First-principles data

Y2Be2S (R-3m) by DFT (r2SCAN) -> cell volume V (hexagonal axes) 280.2 Å³, number of atoms in the cell 15, volume per atom 18.68 Å³
PrCu2Si2 (I4/mmm) by DFT-PBEsol -> cell volume (Z = 2) 158.6 Å³
lead scandium tantalum oxide (Pb₂ScTaO₆) (Pmm2, no. 25) by SCAN+rVV10 -> unit cell volume 136.3 Å³, number of formula units Z 1
BiMnRb (P4/nmm, no. 129) by r2SCAN+rVV10 -> unit cell volume (Z = 2) 197.8 Å³, volume per atom 32.96 Å³
MgO (Fm-3m) by DFT (r2SCAN) -> cell volume V (Z = 4) 73.82 Å³, volume per atom 9.227 Å³
Ba₄InO (I4₁/a, no. 88) by DFT (r2SCAN) -> conventional cell volume (24 atoms) 1068 Å³, volume per atom 44.51 Å³
MnO₃V (R32, no. 155) by SevenNet-l3i5 (machine-learned potential) -> unit cell volume (hexagonal axes, 30 atoms) 330.0 Å³
Ag4CuAl3 (P2/m) by DFT-PBEsol -> volume of the unit cell (8 atoms) 123.7 Å³
BeCaHP (P3m1, no. 156) by DFT (LDA) -> volume of the conventional unit cell (4 atoms) 50.45 Å³
BInSb₄Sc₂ (P4̄m2, no. 115) by PET-OMat-S (machine-learned potential) -> unit cell volume (Z = 1) 246.4 Å³
Ge₃Ir₂Ni₂Si (Pm, no. 6) by DFT-PBEsol -> volume of the unit cell (8 atoms) 113.5 Å³, volume per atom 14.18 Å³
In₅O₁₈RhV₂Zn₄ (C2/m, no. 12) by hybrid DFT (HSE06) -> cell volume 694.8 Å³, number of formula units Z 2
GeIrTi (Pnma, no. 62) by DFT (r2SCAN) -> unit-cell volume (Z = 4) 182.8 Å³
zirconium orthosilicate (ZrSiO₄) (P2₁/c, no. 14) by DFT-PBEsol -> cell volume V 120.3 Å³, number of formula units Z 2
MgNiO₆Y₂ (P2₁/c, no. 14) by r2SCAN+U -> unit-cell volume 213.2 Å³, number of formula units Z 2
BT4 (BaTi₄O₉) (Pmmn, no. 59) by DFT (LDA) -> unit cell volume (28 atoms) 334.6 Å³